First-principles data

wolframite InTaO4, point defect Ta_In | r2SCAN with HSE06 band edges | PL FWHM (300 K, hole capture, initial charge +1) 0.52 eV
Ba2MgAs2 in Cmc21, Co on Mg's site | r2SCAN+rVV10 with HSE06 band edges | PL FWHM (300 K, hole capture, initial charge -1) 0.28 eV
Ca2Al2Sn2O9 in Pbcn, No. 60, point defect V_Al | r2SCAN with HSE06 band edges (remark: further charges may be stable) | PL FWHM (300 K, hole capture, initial charge -2) 0.55 eV
ordered Sr0.5Ca0.5P in P-62m, No. 189, point defect C_P, 4h position, fractional coordinates 1/3, 2/3, 0.31 | r2SCAN+rVV10 with HSE06 band edges | PL FWHM (300 K, hole capture, initial charge -1) 0.34 eV